First-principles data

With DFT-r2SCAN, we obtain for V-phase Sc2AlSi2 a stiffness coefficient c11 of 194 GPa, a stiffness coefficient c12 of 72.9 GPa, a stiffness coefficient c13 of 62.7 GPa, a stiffness coefficient c33 of 185 GPa, a stiffness coefficient c44 of 103 GPa and a stiffness coefficient c66 of 82.2 GPa.
With DFT-r2SCAN, we obtain for a (100)-oriented CuTi2O2(PO4)2 surface (P21/c) (terminated by a half-occupied layer of Cu over O) a mean in-plane tensile surface stress of 1.1 N/m.
Calculations on D011 nickel trialuminide (calculated at 600 K) with DFT-r2SCAN (remark: metallic, and in good metals electrons carry most of the heat; by r2SCAN, their part is 53 W/(m K) at 300 K; the lattice part leaves out scattering by electrons, so may be too high) yield an a-axis lattice thermal conductivity of 2.8 W/m-K, a b-direction phonon thermal conductivity kph of 3.3 W/m-K and a lattice part of the thermal conductivity along c of 2.7 W/m-K.
Calculations on Th2Ni2Te (C2/m) with DFT-r2SCAN yield a σ_abs/V for a small spherical nanoparticle in water at λ = 400–700 nm of 11 μm²/μm³ and a σ_abs/V for a small spherical nanoparticle in water at λ = 700–1350 nm of 6.7 μm²/μm³.
With DFT-r2SCAN, we obtain for CuCrZrS4 (Cm) a distance to the convex hull of 52 meV atom⁻¹, a cohesive energy of the solid of 4.75 eV/atom and a crystallographic density Dx of 4.03 g cm⁻³.
Calculations on Al3BN2P2 (P-4m2) with DFT-r2SCAN yield a lowest q = 0 optical phonon frequency ν_opt (minus sign if imaginary) of 183.1 cm-1, an average lattice thermal conductivity at 300 K of 101.6 W/m-K, an in-plane (⊥ c) lattice thermal conductivity at 300 K of 116.3 W/m-K, a c-axis phonon thermal conductivity κph at T = 300 K of 72.14 W/m-K and an isotropic average of the lattice thermal conductivity tensor at 300 K in the absence of isotopic disorder of 102.7 W/m-K.
Calculations on PuCdBiSb (Pmmm) with r2SCAN+rVV10 yield an E_form of -0.48 eV/atom.
Calculations on EuCuGa2 (Cmcm) with DFT-r2SCAN yield a product of resistivity and electron mean free path along the least favourable axis of 21.3 ×10⁻¹⁶ Ω m².